Simulation summary

Q: What does r²SCAN+U give for SnV5(PO4)6 (P1)?
A: The tin 5s density of states at the Fermi energy per eV per tin atom is 0.001, the tin 5p density of states at the Fermi energy per eV per tin atom is 0.006, the vanadium 3d density of states at the Fermi energy per eV per vanadium atom is 1.40, the phosphorus 3p density of states at the Fermi energy per eV per phosphorus atom is 0.008 and the oxygen 2p density of states at the Fermi energy per eV per oxygen atom is 0.043.

Q: What does r2SCAN give for Ca<sub>3</sub>Ni<sub>2</sub>As<sub>3</sub> (Cmcm, no. 63)?
A: The calcium 3d density of states at the Fermi energy per eV per calcium atom is 0.21, the nickel 3d density of states at the Fermi energy per eV per nickel atom is 0.73, the arsenic 4s density of states at the Fermi energy per eV per arsenic atom is 0.020 and the arsenic 4p density of states at the Fermi energy per eV per arsenic atom is 0.45.